First-principles data

## BaAg2 (P6/mmm)
HSE06 hybrid DFT results
cell volume: 91.75 Å³
number of formula units Z: 1
volume per atom: 30.58 Å³

## Ti2CuPtGa2 (P-6m2, hexagonal)
DFT (PBEsol) results
cell volume (Z = 1): 87.29 Å³

## CaGe2O5 (P-1, triclinic)
r2SCAN meta-GGA results
cell volume: 182.7 Å³
number of formula units Z: 2

## BaFe2Si (P63/mmc, hexagonal)
HSE06 hybrid DFT results
remark: doubtful: the cell isn't fully relaxed
cell volume: 183.4 Å³
number of formula units Z: 2
volume per atom: 22.92 Å³